Computed values

Task: estimate the GGA-PBEsol result for tetragonal Fe4Co3Ni [I4/mmm] (remark: another spin order may be lower).
Answer: magnetic moment 17.19 μB/formula unit

Q: What does r2SCAN+U+rVV10 give for monoclinic KCu2MnCl6 [C2/c]?
A: The magnetic moment is 4.0 μB/formula unit.

Task: estimate the GGA-PBEsol result for V2Fe3S4 [Cm] (remark: another spin order may be lower).
Answer: magnetic moment 3.58 μB/formula unit

Task: estimate the GGA-PBE result for rhombohedral BiFeO3 [R3m] (remark: not the ground state).
Answer: magnetic moment 3.56 μB/formula unit

Q: What does vdW-DF-cx give for monoclinic Ni2AuZn [C2/m]?
A: The magnetic moment is 0.00 μB/formula unit.

Q: What does HSE06 hybrid DFT give for tetragonal K10Zn4Ge4S17 [I-4m2]?
A: The magnetic moment is 0.00 μB/formula unit.

Task: estimate the HSE06 hybrid DFT result for orthorhombic BaCeO3 [Pnma].
Answer: magnetic moment 0.00 μB/formula unit

Task: estimate the r2SCAN meta-GGA result for rhombohedral KZnP3O9 [R3].
Answer: magnetic moment 0.00 μB/formula unit

Q: What does r2SCAN meta-GGA give for orthorhombic Pt3Al5Si [Imm2]?
A: The magnetic moment is 0.00 μB/formula unit.

Task: estimate the r2SCAN+U result for monoclinic CoFe3Rh8O16 [Cm].
Answer: magnetic moment 1.00 μB/formula unit

Task: estimate the r2SCANh result for BaYCuS3 [Cmcm].
Answer: magnetic moment 0.00 μB/formula unit

Task: estimate the r2SCAN meta-GGA result for HfTi2O3N2 [Cmcm].
Answer: magnetic moment 0.00 μB/formula unit

Task: estimate the r2SCAN meta-GGA result for cubic HfZrIrCo [F-43m] (remark: not the ground state).
Answer: magnetic moment 1.77 μB/formula unit

Task: estimate the HSE06 hybrid DFT result for ilmenite-type MgSnO3 [R-3].
Answer: magnetic moment 0.00 μB/formula unit

Q: What does HSE06 hybrid DFT give for CsTaO3 [P21/c]?
A: The magnetic moment is 0.00 μB/formula unit.

Q: What does r2SCAN meta-GGA give for monoclinic Ga2TaSbO8 [Pc]?
A: The magnetic moment is 0.00 μB/formula unit.

Q: What does r2SCAN+rVV10 give for rhombohedral La2C [R-3m]?
A: The magnetic moment is 0.00 μB/formula unit.

Q: What does r2SCAN meta-GGA give for Zr2NTe2 [P-3m1]?
A: The magnetic moment is 0.00 μB/formula unit.

Q: What does r2SCAN meta-GGA give for orthorhombic ReB [Pnma]?
A: The magnetic moment is 0.00 μB/formula unit.

Q: What does r2SCAN meta-GGA give for orthorhombic V2CrGa [Ama2]?
A: The magnetic moment is 0.51 μB/formula unit.

Task: estimate the r2SCAN meta-GGA result for hexagonal Nb5Ge3C [P6_3/mcm].
Answer: magnetic moment 0.00 μB/formula unit

Task: estimate the r2SCAN meta-GGA result for rhombohedral MgPdF6 [R-3].
Answer: magnetic moment 0.00 μB/formula unit

Task: estimate the r2SCAN meta-GGA result for KW2N4 [Pmm2].
Answer: magnetic moment 0.00 μB/formula unit

Task: estimate the r2SCAN meta-GGA result for monoclinic Cu3GeO4 [Cm].
Answer: magnetic moment 1.00 μB/formula unit